* Hf2Te in C2/m: DFT-r2SCAN shortest distance from Hf to its first shell of neighbours 2.900 Å, longest distance from Hf to its first shell of neighbours 3.752 Å